Computed values

Compound & Symmetry & Case & Theory & Remark & Result \\
\hline
A-type La₂O₃ & - & vacancy–Sr complex (v(La)–Sr(La)) & r2SCAN & the host may rearrange around Sr_La–v_La(-2) & E(4−/2−) - E_VBM 0.94 eV \\
SrTa₄O₁₁ & P6₃22 & - & HSE06 & - & calculated smallest direct gap 5.189 eV \\
TiGe2 on GaN(0001) & - & - & r2SCAN & - & γ_int 1.26 J m⁻² \\
NdNiGe₂ & Cmcm & - & r2SCAN+DMFT at 600 K with a fixed double counting, paramagnetic & 4f levels left out; 4f moments left out & gap in the paramagnetic DMFT spectral function 0.0 eV; effective mass enhancement from dynamical mean-field theory 1.12; DMFT-calculated electronic heat capacity coefficient per f.u. 4.4 mJ/(mol K²); largest instantaneous local magnetic moment along one axis from DMFT 0.98 μB; largest long-lived local moment along one axis in paramagnetic DMFT 0.06 μB \\